Formula  Space group  Case  Theory  Remark  Result
h-BN  -  pair made of a boron-site vacancy and carbon replacing boron  r2SCAN  v_B can rearrange into a lower defect  Eb for (C_B-V_B) (q = 0) formed from C_B (q = +1) + V_B (q = -1) (energy cost of separating the pair) 1.60 eV; Eb for (C_B-V_B) (q = -1) formed from C_B (q = 0) + V_B (q = -1) (energy cost of separating the pair) 2.56 eV; Eb for (C_B-V_B) (q = -2) formed from C_B (q = 0) + V_B (q = -2) (energy cost of separating the pair) 2.33 eV
tetragonal Zr-Pd-Ga compound ZrPd6Ga  P4/mmm, tetragonal  -  r2SCAN  -  ΔEf -0.69 eV/atom
tetragonal MnHf(AsO4)2  I-4m2, tetragonal  -  r²SCAN+U  -  Néel temperature TN 8.4 K; T_ord (mean field) 16 K; paramagnetic Curie temperature θp -20 K; width of the magnon spectrum 1.8 meV; spin-wave velocity vsw (maximum) 1.3 km/s; minimum spin-wave velocity 0.18 km/s
monoclinic MnGa2I2Br6  C2/m, monoclinic  -  r²SCAN+U+rVV10  -  Néel temperature TN 2.3 K; T_ord (mean field) 3.2 K; paramagnetic Curie temperature θp -3.4 K; width of the magnon spectrum 0.34 meV; spin-wave velocity vsw (maximum) 0.29 km/s; minimum spin-wave velocity 0.16 km/s
triclinic Gd3CuO6 (gadolinium copper oxide)  P-1, triclinic  (012)-oriented surface  r²SCAN+U  -  surface formation energy 1.16 J/m^2
monoclinic La-Ag-Al compound La3Ag4Al2  C2/m, monoclinic  -  r2SCAN  -  per-atom electron population of the occupied Al(3p) states 2.4; EF-referenced center of mass of the occupied Al 3p partial DOS -1.86 eV
RbMoPO5Cl  P4/nmm  (100) surface, 9.7 Å film  r2SCAN  -  maximum site-projected spin moment 0.882 μB
Ag4Al5  C2/m  neutral Al vacancy (next to 6 Ag and 6 Al), 27-atom cell  r2SCAN  -  DOS within ~0.4 eV of EF 0.267 states/eV per atom
tetragonal LaCoSb2 (lanthanum cobalt antimonide)  P4/nmm, tetragonal  (100)-oriented surface, 10.9 Å thick film  WC  -  E_vac − EF 3.74 eV
AgSbSiO5  Pnna  -  HSE06  -  theoretical Eg 3.61 eV
normal spinel Mg2TiO4  -  fluorine replacing oxygen  HSE06  -  donor level (+1/0) above Ev 4.37 eV; donor level (+1/0) below Ec 1.93 eV; acceptor level (0/-1) above Ev 5.45 eV; acceptor level (0/-1) below Ec 0.85 eV
monoclinic Mo2Si2Te7  C2, monoclinic  -  r²SCAN+rVV10  -  bulk modulus K 25 GPa
cubic TiS2 (titanium sulfide)  Pa-3, cubic  -  GFN1-xTB (tight binding)  -  DOS within ~0.4 eV of EF 1.791 states/eV per atom; Voigt–Reuss–Hill shear modulus 64.62 GPa; VRH-averaged elastic modulus E 158.2 GPa; total-energy difference E − E_C2/m -81.82 meV per atom; VRH Poisson's ratio 0.224; vL (polycrystal) 6.962 km/s
rhombohedral ordered Hg0.5Zn0.5Te  R3m, rhombohedral  -  r²SCAN+rVV10  -  bulk modulus K 47 GPa
Na2TlAsS4  Pmn21  -  r²SCAN+rVV10  -  electric field gradient Vzz at As -1.21 ×10²¹ V/m²; quadrupole asymmetry parameter for arsenic 0.20; magnitude of CQ(As) 9.13 MHz; highest-frequency As NQR line 4.60 MHz
tetragonal MgPtNbO6 (magnesium platinum niobium oxide)  P42nm, tetragonal  (001)-oriented surface, terminated by half a layer of MgO2, with NbO2 beneath and, on the other side, terminated by half a layer of MgO2, with PtO2 beneath  r2SCAN  -  averaged surface energy E_surf 1.59 J/m^2; mean tensile surface stress averaged over in-plane directions 0.9 N/m
orthorhombic Pd-Pt-Zn compound Pd4PtZn3  Pmmm, orthorhombic  -  r2SCAN  -  interband ε2 at 3 eV 10; interband ε2 at 5 eV 5.6
Ba3GaS4Cl  Pnma  -  r²SCAN+rVV10 shifted to the HSE06 gap  -  direct absorption onset at α = 1 μm⁻¹ 4.47 eV; theoretical optical absorption onset relative to Eg 0.27 eV; direct absorption onset at α = 10 μm⁻¹ 4.87 eV; direct optical absorption coefficient α at λ = 589 nm 0.00 per μm; limiting efficiency of a 0.5-micrometre-thick solar cell based on the direct absorption spectrum 0.0 %
triclinic Cr3Se4 (chromium selenide)  P-1, triclinic  titanium replacing chromium (site 1 of 2), substituted fraction x = 1/12  PET-OMat-S (machine-learned potential)  doubtful  substitutional energy -1.38 eV
Ba4IrGa3  Pmm2  -  r2SCAN  -  interband ε2 averaged over 800–2500 nm 22
monoclinic LiIn(SeO4)2  C2/m, monoclinic  -  r2SCAN  -  theoretical Eg 3.19 eV
TlBr2I  C2/m  -  rVV10  -  S-wave velocity of the polycrystalline material 0.982 km/s; Debye temperature derived from elastic moduli 99.10 K
Ti2NiZn2  P4/nmm  -  r2SCAN  -  Ti 3d PDOS at EF (states/eV/Ti atom) 0.77; Ni 3d PDOS at EF (states/eV/Ni atom) 0.44; Zn 3d PDOS at EF (states/eV/Zn atom) 0.011
Pd3Cu2Ag2  C2/m  -  r2SCAN  -  second-order elastic constant C46 -5.7 GPa